Task: estimate the r²SCAN+rVV10 result for a P63/mmc NbSe2(0001)/Fm-3m Cu(110) junction, fit 4.
Answer: work of separation per unit area 1.64 J/m2, smallest cross-interface atomic separation 2.36 Å and work function of NbSe2 minus that of Cu 1.24 eV